Simulation summary

formula & symmetry & theory & result \\
\hline
Sc2Ti2B5C & P-3m1, #164 & DFT-r2SCAN & volume of the conventional unit cell (20 atoms) 206.6 Å³ \\
TiZr3Pd2 intermetallic & P4mm, #99 & DFT-r2SCAN & volume of the conventional unit cell 114.1 Å³; number of formula units Z 1; volume per atom 19.02 Å³ \\
barium bromide Ba2Br5 & Ibam, #72 & DFT-HSE06 & volume of the conventional unit cell (Z = 4) 932.9 Å³; volume per atom 33.32 Å³ \\
Fr2CuAgTiTe4 & C222 & DFT-PBEsol & volume of the unit cell 603.2 Å³; number of atoms in the cell 18; volume per atom 33.51 Å³ \\
cadmium mercury sulfide Cd3HgS4 & P-43m, #215 & AM05 & cell volume 202.9 Å³; number of formula units Z 1 \\
AuFe intermetallic & R-3m, #166 & DFT-PBE & unit cell volume (hexagonal axes) 91.78 Å³; number of atoms in the cell 6 \\
zirconium cobalt arsenide Zr6CoAs2 & P-62m, #189 & DFT-r2SCAN & cell volume V 174.2 Å³; number of formula units Z 1 \\
Sn7S2Se5 & C2/m, #12 & DFT-PBE & volume of the conventional unit cell 774.7 Å³; number of atoms in the cell 28 \\
titanium tantalum carbide TiTaC2 & P4/mmm, #123 & PET-MAD-S 1.6 (machine-learned potential) & conventional cell volume (Z = 1) 42.71 Å³; volume per atom 10.68 Å³ \\
barium nickel tantalum oxide Ba3NiTa2O9 & P-3m1, #164 & HSEsol & unit cell volume (Z = 1) 197.4 Å³ \\
cesium lithium aluminum chloride Cs2LiAlCl6 & Fm-3m, #225 & r2SCAN+D4 & cell volume V 1014 Å³; number of atoms in the cell 40 \\
strontium technetium oxide Sr7Tc9O27 & P-31m, #162 & DFT-r2SCAN & unit-cell volume 538.4 Å³; number of atoms in the cell 43 \\
InYTe2 & R3m & MACE-MPA-0 (machine-learned potential) & volume of the conventional unit cell (hexagonal axes) 419.3 Å³; number of formula units Z 3; volume per atom 34.94 Å³ \\
ZrI2Cl & Amm2, #38 & r2SCAN+rVV10 & unit cell volume 575.5 Å³; number of atoms in the cell 16; volume per atom 35.97 Å³ \\
GaInAsBi & R3m, #160 & AM05 & unit cell volume (hexagonal axes, 12 atoms) 360.8 Å³; volume per atom 30.07 Å³ \\
Ni6AlCu intermetallic & C2/m, #12 & DFT-r2SCAN & unit-cell volume 173.9 Å³; number of formula units Z 2; volume per atom 10.87 Å³ \\